Simulation summary

## Co<sub>3</sub>RuY<sub>2</sub> (space group R-3m, #166)
r²SCAN results
σ<sub>abs</sub>/V for a small spherical nanoparticle in water at λ = 400–700 nm: 13 μm²/μm³
σ<sub>abs</sub>/V for a small spherical nanoparticle in water at λ = 700–1350 nm: 4.0 μm²/μm³

## Ag<sub>3</sub>Mn<sub>4</sub>O<sub>12</sub>Zr (space group Im-3, #204)
r2SCAN+U results
σ<sub>abs</sub>/V for a small spherical nanoparticle in water at λ = 400–700 nm: 15 μm²/μm³
σ<sub>abs</sub>/V for a small spherical nanoparticle in water at λ = 700–1350 nm: 12 μm²/μm³

## AlMnNiPd (space group F-43m, #216)
r²SCAN results
σ<sub>abs</sub>/V for a small spherical nanoparticle in water at λ = 400–700 nm: 24 μm²/μm³
σ<sub>abs</sub>/V for a small spherical nanoparticle in water at λ = 700–1350 nm: 8.0 μm²/μm³

## Na2HfSnSe4 (space group P2/m)
r2SCAN+rVV10 results
σ<sub>abs</sub>/V for a small spherical nanoparticle in water at λ = 400–700 nm: 8.8 μm²/μm³
σ<sub>abs</sub>/V for a small spherical nanoparticle in water at λ = 700–1350 nm: 0.72 μm²/μm³